Calculated properties

We ran r2SCAN on the Au impurity in Al at T = 500 K and found that its free energy of grain boundary segregation is -0.470 eV, its strongest segregation energy is -0.527 eV and its volume increase per atom of solute in solid solution is 0.616 Å³.